First-principles data

compound & symmetry & case & functional & remark & result \\
\hline
Sr2NiPtO6 & P21/c & - & r²SCAN+U & - & logarithmic volume derivative of the magnetic moment 0.01; bulk modulus −V(∂P/∂V) 145 GPa \\
BaLaPd2Sb2 & P-3m1 & - & hybrid DFT (HSE06) & - & electronic density of states near the Fermi level (within about 0.2 eV) 0.256 states/eV per atom; arithmetic mean of the Voigt and Reuss shear moduli 27.68 GPa; Young's modulus (Voigt–Reuss–Hill average) 72.98 GPa; elastic tensor component C11 125.0 GPa; elastic tensor component C12 79.26 GPa; elastic tensor component C13 33.19 GPa \\
monoclinic SrSnGeO5 & C2/c & holes & HSE06 + SOC & - & Seebeck coefficient (1e+18 cm⁻³ doping, 900 K) 786 uV/K; Seebeck coefficient (1e+19 cm⁻³ doping, 900 K) 588 uV/K; Seebeck coefficient (1e+20 cm⁻³ doping, 900 K) 389 uV/K; Seebeck coefficient (1e+21 cm⁻³ doping, 900 K) 188 uV/K \\
hexagonal PaCoGeH & P-6m2 & - & DFT (r2SCAN) & - & magnetic moment 0.00 Bohr magnetons per atom \\
tetragonal MgZrPd6 & P4/mmm & - & DFT (r2SCAN) & - & 4d-projected local density of states at the Fermi level per eV per zirconium atom 0.61; 4d-projected local density of states at the Fermi level per eV per palladium atom 0.55 \\
LaIrCoO6 & P312 & (11-20) surface, 10.1 Å film & DFT (r2SCAN) & doubtful & average nearest-neighbor distance 1.902 angstrom; z_max − z_min of the slab's atomic positions 9.428 angstrom; minimum interatomic distance 1.669 angstrom \\
Y–O glass (40 at.% Y and 60 at.% O) & - & B(i) & hybrid DFT (HSE06) & this method missed its lab check; a learned potential made the glass & σ[ε_vert(+1→+2) − E_VBM] over sites 0.27 eV \\
orthorhombic CaY2O4 & Cmcm & O(i) & r²SCAN with HSE06 band edges & - & emission bandwidth at 300 K for hole capture by a center of charge -2 0.66 eV \\
CaGa2O4 & Pna21 & Ca on Ga's site, site 4a at 0.15 0.24 0.35, in the growth that favours it most & r²SCAN with HSE06 band edges & - & E_form at the VBM (q = +3) -0.37 eV; E_form at the VBM (q = +2) 0.57 eV; E_form at the VBM (q = 0) 2.49 eV; E_form at the VBM (q = -1) 4.31 eV \\
orthorhombic La2YBi3 & Immm & - & r²SCAN+rVV10 & - & plasma frequency ω_p 1.39 eV; √⟨v_F²⟩ 5.12 ×10⁵ m/s; figure of merit ρ_0λ 133 ×10⁻¹⁶ Ω m²; smallest intraband plasma frequency 1.38 eV; highest plasma frequency ω_p in any direction 1.41 eV; resistivity–mean free path product along the best axis 131 ×10⁻¹⁶ Ω m² \\
SnTe3 & P4/mmm & - & DFT-PBEsol & doubtful: the k-mesh, or the interpolation on it, may be too coarse & electronic density of states near the Fermi level (within about 0.2 eV) 0.482 states/eV per atom; mean Fermi velocity ⟨v_F⟩ 10.04 10⁵ m/s \\
HfTi4N4 & I4/m & (001) surface, ending in HfTi4N4 over HfTi4N4 & DFT (r2SCAN) & - & isotropic surface stress f (tensile positive) 4.7 N/m \\